crystal; symmetry; system; method; remark; result
cubic Na₅C₃N₆; Im3̄m, cubic; -; DFT-r2SCAN; -; "mean Bader atomic volume of sodium 8.7 Å3; mean Bader atomic volume of carbon 7.4 Å3; mean Bader atomic volume of nitrogen 19.7 Å3"
cubic SnAuTe; P2₁3, cubic; -; DFT-HSE06; -; calculated band gap with SOC 0.00 eV
Y8InSb3Te4; R-3m; -; r²SCAN+rVV10; -; Te 5p PDOS at EF (states/eV/Te atom) 0.070
monoclinic Pt₃NiB₂; Pm, monoclinic; -; DFT-r2SCAN; -; "absorption cross section per unit volume of a small sphere in water from 400 to 700 nm 14 μm²/μm³; absorption cross section per unit volume of a small sphere in water from 700 to 1350 nm 6.2 μm²/μm³"
Li3TaSe4; P-43m; -; M11-L; doubtful; electron band mass 1.37 m₀
rhombohedral Y₂NS; R3m, rhombohedral; -; DFT-r2SCAN; -; net magnetization 0.17 μB per atom
hexagonal Ca₃BaS₄; P6₃/mmc, hexagonal; -; r²SCAN+rVV10; -; "effective mass of holes in the a–b plane 1.1 m₀; mh* (∥ c) 0.34 m₀"
HfTa3Zn8; P3m1; on the lattice of HfZr3Zn8; DFT-PBEsol; -; "avg. NN distance rNN 2.650 Å; ⟨dNN⟩ (Ta site, 16-fold coordination) 3.039 Å"
orthorhombic AuRu₆Nb₅; Immm, orthorhombic; -; DFT-r2SCAN; -; "Nb 4d PDOS at EF (states/eV/Nb atom) 0.99; Ru 4d PDOS at EF (states/eV/Ru atom) 0.70; Au 5d PDOS at EF (states/eV/Au atom) 0.13"
K3LuSi3O9; Pmn21; -; DFT-r2SCAN; -; "energy above the hull (EAH) 2 meV/atom; energy of cohesion 5.85 eV atom⁻¹; mass per unit volume 3.40 g/cc"
monoclinic Sn₅Ga₂La₄; P2/m, monoclinic; recoil-free γ-ray resonance absorption by tin-119; DFT-r2SCAN; -; average isomer shift relative to CaSnO₃ or SnO₂ 2.10 mm/s
triclinic Sn₂B₂O₅; P1, triclinic; n-type carriers; r²SCAN+SOC; -; "peak thermoelectric power factor per relaxation time at 300 K 5.7 ×10¹⁰ W/(m K² s); peak thermoelectric power factor per relaxation time at 600 K 15 ×10¹⁰ W/(m K² s); peak thermoelectric power factor per relaxation time at 900 K 21 ×10¹⁰ W/(m K² s)"
tetragonal GaCd₂AgTe₄; I4̄2m, tetragonal; -; MACE-MPA-0 (machine-learned potential); -; atomic volume 34.3 Å³/atom
orthorhombic HfIn₂O₅; Pnma, orthorhombic; -; DFT-r2SCAN; -; atomic volume 12.8 Å³/atom
tetragonal W₃Si₄; I4/mmm, tetragonal; (103)-oriented surface; DFT (LDA); -; work function Φ 5.10 eV
triclinic CsH₃Se₂O₆; P1, triclinic; -; r²SCAN+SOC; -; "SOC-induced valence-band spin splitting 0.00 meV; CB spin splitting 0.00 meV"
quartz (silica); P3₂21, trigonal; Naᵢ–C_Si pair; DFT-HSE06; "the host may rearrange around C_Si–Na_i(-2); some electrons of C_Si–Na_i(-2) may be the host's own; C_Si–Na_i can rearrange into a lower defect; some electrons of C_Si(-2) may be the host's own; the host may rearrange around C_Si(-2); the host may rearrange around Na_i(-1)"; E_bind (Fermi energy at the conduction band edge, energy cost of separating the pair) 2.05 eV
monoclinic NiFe₃As₄; Pm, monoclinic; -; PBEsol+DMFT at 600 K with a fixed double counting; -; smaller of the magnetic-ion shares of the valence and conduction band edge states in DMFT, taken as 0 when no gap exists or a wide band sets it 0.00 %
hexagonal WSiC₂; P6₃/mmc, hexagonal; -; DFT-r2SCAN; -; calculated bandgap 0.00 eV
monoclinic Co₃GeSe₅; P2/m, monoclinic; -; DFT-r2SCAN; -; "EFG Vzz (Ge) 14.1 ×10²¹ V/m²; quadrupole asymmetry parameter for germanium 0.33; magnitude of the Ge quadrupole coupling constant 66.7 MHz; Ge NQR frequency ν_NQR (highest line) 11.0 MHz"
orthorhombic Bi₂Ba₂O₇; Imma, orthorhombic; -; r²SCAN+SOC; The undoped crystal's own electrons and holes change the coefficient by 10 μV/K or more up to 10¹⁸ per cm³ at 600 K and up to 10²⁰ at 900 K, and the second set's often at heavier doping and lower temperature too. Those values, of which some even have their sign reversed, hang on the gap, and on giving electrons and holes the same relaxation time. r2SCAN usually makes a gap too narrow. HSE06 gives these bands a gap of 1.47 eV; "intrinsic S at 600 K -396 uV/K; intrinsic S at 900 K -291 uV/K"
cubic GaZnIrRh; F4̄3m, cubic; -; DFT-r2SCAN; -; "single-crystal elastic constant C11 341 GPa; single-crystal elastic constant C12 170 GPa; single-crystal elastic constant C44 116 GPa"
tetragonal Zr₄HfC₅; I4/mmm, tetragonal; -; DFT-r2SCAN; -; "average net Bader charge per Hf atom 2.06 e; average net Bader charge per Zr atom 2.00 e; average net Bader charge per C atom -2.01 e"
NbIr; P4/mmm; -; DFT-PBEsol; without LO-TO splitting; maximum zone-center phonon frequency (no LO-TO splitting) 210 1/cm